HSE06 with spin–orbit coupling predicts that p-type conduction in GaS [R3̄m, No. 166] has a maximum power factor per unit relaxation time (PF/τ) at 300 K of 7.3 ×10¹⁰ W/(m K² s), a maximum power factor per unit relaxation time (PF/τ) at 600 K of 18 ×10¹⁰ W/(m K² s) and a maximum power factor per unit relaxation time (PF/τ) at 900 K of 29 ×10¹⁰ W/(m K² s). r²SCAN with spin–orbit coupling gives electron transport in InLaBa₂O₅ [Cmc2₁, No. 36] a maximum power factor per unit relaxation time (PF/τ) at 300 K of 2.7 ×10¹⁰ W/(m K² s), a maximum power factor per unit relaxation time (PF/τ) at 600 K of 7.4 ×10¹⁰ W/(m K² s) and a maximum power factor per unit relaxation time (PF/τ) at 900 K of 13 ×10¹⁰ W/(m K² s). HSE06 with spin–orbit coupling predicts that holes in vacancy-ordered double perovskite Cs2TeCl6 [Fm-3m] has a maximum power factor per unit relaxation time (PF/τ) at 300 K of 20 ×10¹⁰ W/(m K² s), a maximum power factor per unit relaxation time (PF/τ) at 600 K of 28 ×10¹⁰ W/(m K² s) and a maximum power factor per unit relaxation time (PF/τ) at 900 K of 30 ×10¹⁰ W/(m K² s). r²SCAN with spin–orbit coupling predicts that electrons in Ca4Bi2O [I4/mmm] (remark: The undoped crystal's own electrons and holes change the coefficient by 10 μV/K or more up to 10¹⁸ per cm³ at 900 K, and the second set's often at heavier doping and lower temperature too. Those values hang on the gap, and on giving electrons and holes the same relaxation time. r2SCAN usually makes a gap too narrow. HSE06 gives these bands a gap of 0.87 eV) has a peak relaxation-time-normalized power factor at 300 K with S at least 100 μV K⁻¹ in absolute value of 2.7 ×10¹⁰ W/(m K² s), a peak relaxation-time-normalized power factor at 600 K with S at least 100 μV K⁻¹ in absolute value of 8.2 ×10¹⁰ W/(m K² s) and a peak relaxation-time-normalized power factor at 900 K with S at least 100 μV K⁻¹ in absolute value of 24 ×10¹⁰ W/(m K² s). r²SCAN with spin–orbit coupling predicts that electron transport in In₄BiAgS₈ [R3m, No. 160] (remark: The undoped crystal's own electrons and holes change the coefficient by 10 μV/K or more up to 10¹⁹ per cm³ at 600 K and up to 10¹⁹ at 900 K, and the second set's often at heavier doping and lower temperature too. Those values hang on the gap, and on giving electrons and holes the same relaxation time. r2SCAN usually makes a gap too narrow. HSE06 gives these bands a gap of 0.66 eV) has a maximum power factor per unit relaxation time (PF/τ) at 300 K of 2.1 ×10¹⁰ W/(m K² s), a maximum power factor per unit relaxation time (PF/τ) at 600 K of 5.4 ×10¹⁰ W/(m K² s) and a maximum power factor per unit relaxation time (PF/τ) at 900 K of 9.1 ×10¹⁰ W/(m K² s). r²SCAN with spin–orbit coupling predicts that electron transport in ZnBeGe₂As₄ [I4̄2m, No. 121] (remark: The undoped crystal's own electrons and holes change the coefficient by 10 μV/K or more up to 10¹⁸ per cm³ at 300 K, up to 10¹⁹ at 600 K and up to 10¹⁹ at 900 K, and the second set's often at heavier doping and lower temperature too. Those values hang on the gap, and on giving electrons and holes the same relaxation time. r2SCAN can close a real gap. HSE06 gives these bands a gap of 0.37 eV) has a peak relaxation-time-normalized power factor at 600 K with S at least 100 μV K⁻¹ in absolute value of 8.5 ×10¹⁰ W/(m K² s) and a peak relaxation-time-normalized power factor at 900 K with S at least 100 μV K⁻¹ in absolute value of 20 ×10¹⁰ W/(m K² s). HSE06 with spin–orbit coupling predicts that electron transport in AlGa₂InO₆ [C2/c, No. 15] has a maximum power factor per unit relaxation time (PF/τ) at 300 K of 2.3 ×10¹⁰ W/(m K² s), a maximum power factor per unit relaxation time (PF/τ) at 600 K of 6.2 ×10¹⁰ W/(m K² s) and a maximum power factor per unit relaxation time (PF/τ) at 900 K of 11 ×10¹⁰ W/(m K² s). r²SCAN with spin–orbit coupling predicts that p-type conduction in SnZn₂GeAs₄ [I4̄, No. 82] (remark: The undoped crystal's own electrons and holes change the coefficient by 10 μV/K or more up to 10¹⁸ per cm³ at 600 K and up to 10¹⁹ at 900 K, and the second set's often at heavier doping and lower temperature too. Those values, of which some even have their sign reversed, hang on the gap, and on giving electrons and holes the same relaxation time. r2SCAN usually makes a gap too narrow. HSE06 gives these bands a gap of 0.82 eV) has a peak relaxation-time-normalized power factor at 300 K with S at least 100 μV K⁻¹ in absolute value of 6.4 ×10¹⁰ W/(m K² s) and a peak relaxation-time-normalized power factor at 600 K with S at least 100 μV K⁻¹ in absolute value of 30 ×10¹⁰ W/(m K² s). HSE06 with spin–orbit coupling predicts that p-type conduction in β-SnSe has a peak relaxation-time-normalized power factor at 300 K with S at least 100 μV K⁻¹ in absolute value of 7.1 ×10¹⁰ W/(m K² s). r²SCAN with spin–orbit coupling gives p-type conduction in NbSnScO₆ [P4₂nm, No. 102] a maximum power factor per unit relaxation time (PF/τ) at 300 K of 5.6 ×10¹⁰ W/(m K² s), a maximum power factor per unit relaxation time (PF/τ) at 600 K of 14 ×10¹⁰ W/(m K² s) and a maximum power factor per unit relaxation time (PF/τ) at 900 K of 23 ×10¹⁰ W/(m K² s). r²SCAN with spin–orbit coupling predicts that electron transport in In₃TlF₁₀ [Pmma, No. 51] has a maximum power factor per unit relaxation time (PF/τ) at 300 K of 6.2 ×10¹⁰ W/(m K² s), a maximum power factor per unit relaxation time (PF/τ) at 600 K of 15 ×10¹⁰ W/(m K² s) and a maximum power factor per unit relaxation time (PF/τ) at 900 K of 24 ×10¹⁰ W/(m K² s). r²SCAN with spin–orbit coupling gives electron transport in BaOCNI [Pnma, No. 62] a maximum power factor per unit relaxation time (PF/τ) at 300 K of 5.6 ×10¹⁰ W/(m K² s), a maximum power factor per unit relaxation time (PF/τ) at 600 K of 16 ×10¹⁰ W/(m K² s) and a maximum power factor per unit relaxation time (PF/τ) at 900 K of 25 ×10¹⁰ W/(m K² s).